First-principles data

| Compound | Symmetry | Functional | Result |
|---|---|---|---|
| NiCuZnAl | F-43m | HSE | unit cell volume (Z = 4) 198.2 Å³ |
| Cd4Se3S | P-43m | r²SCAN | unit cell volume 224.6 Å³; number of formula units Z 1 |
| Y3Co6Sn5 | Immm | GGA-PBE | unit cell volume 518.0 Å³; number of formula units Z 2; volume per atom 18.50 Å³ |
| NaK2P | Fm-3m | BEEF-vdW | unit cell volume (16 atoms) 503.3 Å³; volume per atom 31.45 Å³ |
| HfPtSi | Pnma | GGA-PBEsol | unit cell volume (12 atoms) 189.0 Å³; volume per atom 15.75 Å³ |
| Cu6S3SeTe2 | P3m1 | PET-OMat-S (machine-learned potential) | unit cell volume 244.2 Å³; number of atoms in the cell 12; volume per atom 20.35 Å³ |
| HfSnPt2Se8 | P2/m | r²SCAN+rVV10 | unit cell volume (Z = 1) 285.0 Å³ |
| ScTi3O6 | P-62m | r²SCAN+U | unit cell volume 111.0 Å³; number of atoms in the cell 10 |
| Ag2InGaSeTe3 | P1 | r²SCAN | unit cell volume 246.3 Å³; number of formula units Z 1 |
| CaAuAs | P63/mmc | r²SCAN | unit cell volume 134.2 Å³; number of atoms in the cell 6; volume per atom 22.37 Å³ |
| W3MoTe8 | P-6m2 | LDA | unit cell volume 286.0 Å³; number of atoms in the cell 12 |
| Hg3Zn5S6Se2 | P3m1 | r²SCAN | unit cell volume 361.5 Å³; number of formula units Z 1; volume per atom 22.59 Å³ |
| SrRh2Sn4 | Pnma | r²SCAN | unit cell volume (Z = 4) 611.0 Å³; volume per atom 21.82 Å³ |
| BiAsSe | C2/m | LDA | unit cell volume (12 atoms) 315.0 Å³ |
| Pt3P7 | Pc | r²SCAN+rVV10 | unit cell volume 1293 Å³; number of formula units Z 8 |
| In2GaAlTe4 | P3m1 | r²SCAN | unit cell volume (8 atoms) 277.8 Å³ |